DFT results

r2SCAN+rVV10 with HSE06 band edges predicts that the scandium(10-10)/1L molybdenum diselenide junction (remark: the sheet didn't stay whole; this method failed a lab check: a barrier's change between two contacts, against spectra) has an n-type SBH of 0.997 eV and a p-type SBH of 0.809 eV.
r2SCAN+rVV10 with HSE06 band edges gives P63/mmc Ti(10-11) on I-42d ZnSnAs2(110) (remark: this method failed a lab check: a barrier's change between two metals on one substrate) an n-type SBH of 0.145 eV and a p-type SBH of 0.498 eV.
r2SCAN+rVV10 with HSE06 band edges gives Fm-3m Cu(110) on I-42d CdSnP2(101), fit 3 (remark: this method failed a lab check: a barrier's change between two metals on one substrate) an n-type SBH of 0.404 eV and a p-type SBH of 0.795 eV.
r2SCAN+rVV10 with HSE06 band edges gives the cubic TmAu(110)/tetragonal AlInAs2(100) [zincblende (110)] contact (remark: this method failed a lab check: a barrier's change between two metals on one substrate; 4f levels left out) an n-type SBH of 0.53 eV and a p-type SBH of 0.87 eV.
r2SCAN+rVV10 with HSE06 band edges gives the rhombohedral nickel(II) sulfide (02-21)/rhombohedral indium borate (10-11) contact (remark: this method failed a lab check: a barrier's change between two metals on one substrate) an n-type SBH of 1.48 eV and a p-type SBH of 3.28 eV.
r2SCAN+rVV10 with HSE06 band edges gives P63/mmc Er(10-11) on Fm-3m CdF2(111) (remark: this method failed a lab check: a barrier's change between two metals on one substrate; 4f levels left out) an n-type SBH of 0.309 eV and a p-type SBH of 4.92 eV.
r2SCAN+rVV10 with HSE06 band edges predicts that the fcc gold(111)/monoclinic scandium niobate (010) contact (remark: this method failed a lab check: a barrier's change between two metals on one substrate) has an n-type SBH of 1.75 eV and a p-type SBH of 3.38 eV.
r2SCAN+rVV10 with HSE06 band edges gives the cubic vanadium dihydride (110)/cubic iridium triphosphide (110) contact (remark: this method failed a lab check: a barrier's change between two metals on one substrate) an n-type SBH of 0.971 eV and a p-type SBH of -0.276 eV.
r2SCAN+rVV10 with HSE06 band edges predicts that Cu3Au(111) on Al2O3(100) (β-gallia structure) has an n-type SBH of 2.95 eV.
r2SCAN with HSE06 band edges predicts that c-BN(110) covered by C49-TiSi2 (remark: this method failed its lab check) has an n-type SBH of 2.83 eV and a p-type SBH of 2.95 eV.
r2SCAN+rVV10 with HSE06 band edges gives Pnma PtSi(100) on P42/nmc HfO2(101) (remark: this method failed a lab check: a barrier's change between two metals on one substrate) an n-type SBH of 2.27 eV and a p-type SBH of 4.03 eV.
r2SCAN+rVV10 with HSE06 band edges predicts that Fm-3m Au(100) on Pca21 PtGeSe(010) (remark: this method failed a lab check: a barrier's change between two metals on one substrate) has an n-type SBH of 0.299 eV and a p-type SBH of 0.599 eV.
r2SCAN+rVV10 with HSE06 band edges gives the hexagonal niobium nitride (10-10)/wurtz-stannite copper zinc silicon sulfide (010) contact (remark: this method failed a lab check: a barrier's change between two metals on one substrate) an n-type SBH of 2.02 eV and a p-type SBH of 0.684 eV.
r2SCAN+rVV10 with HSE06 band edges predicts that the cubic TiIr3(100)/cubic lanthanum phosphide (100) contact (remark: this method failed a lab check: a barrier's change between two metals on one substrate) has an n-type SBH of -0.377 eV and a p-type SBH of 0.451 eV.
r2SCAN+rVV10 with HSE06 band edges gives the hexagonal zirconium diboride (11-20)/tetragonal Ag2BaGeS4(100) contact (remark: this method failed a lab check: a barrier's change between two metals on one substrate) an n-type SBH of 1.07 eV and a p-type SBH of 0.56 eV.
r2SCAN+rVV10 with HSE06 band edges predicts that the tetragonal zirconium silicon selenide (001)/tetragonal Cu2HgSiTe4(110) contact (remark: this method failed a lab check: a barrier's change between two metals on one substrate) has an n-type SBH of 0.432 eV and a p-type SBH of 0.261 eV.
r2SCAN with HSE06 band edges predicts that Na on Si(111) has an n-type SBH of 0.752 eV and a p-type SBH of 0.367 eV. In the lab, Na on Si shows a Schottky barrier for electrons of 0.43 eV (300 K, n-type).
r2SCAN with HSE06 band edges gives gallium antimonide (100) covered by vanadium (remark: this method failed a lab check: a barrier's change between two contacts on one III–V crystal; this method failed a lab check: a barrier's change between two nitrides or other such compounds on Si or Ge) an n-type SBH of 0.47 eV and a p-type SBH of 0.07 eV.
r2SCAN with HSE06 band edges gives zinc oxide (10-10) covered by LaRh3 (remark: this method failed its lab check) an n-type SBH of -0.39 eV and a p-type SBH of 2.89 eV.
r2SCAN with HSE06 band edges predicts that Hf2Pd on AlGaN2(10-10) (remark: this method failed its lab check) has an n-type SBH of 1.03 eV and a p-type SBH of 3.15 eV.
r2SCAN+rVV10 with HSE06 band edges predicts that the hexagonal cadmium(10-11)/cubic cadmium selenide (110) contact (remark: this method failed a lab check: a barrier's change between two metals on one substrate) has an n-type SBH of 0.06 eV and a p-type SBH of 1.33 eV.
r2SCAN+rVV10 with HSE06 band edges predicts that the nickel ditelluride/1L zirconium disulfide junction (remark: this method failed a lab check: a barrier's change between two contacts, against spectra) has an n-type SBH of 0.296 eV and a p-type SBH of 1.69 eV.
r2SCAN+rVV10 with HSE06 band edges predicts that the hexagonal PtSn(10-11)/zircon-type zirconium silicate (100) contact (remark: this method failed a lab check: a barrier's change between two metals on one substrate) has an n-type SBH of 2.28 eV and a p-type SBH of 4.21 eV.
r2SCAN gives Si(110)/NiSi2(110) heterointerface with Te atoms occupying Si sites (1.59×10¹⁴ per cm²) (remark: an idealized interface; this method failed its lab check) a Schottky barrier height for electrons, φ_Bn of 0.19 eV and a barrier height for hole injection from the contact of 0.59 eV.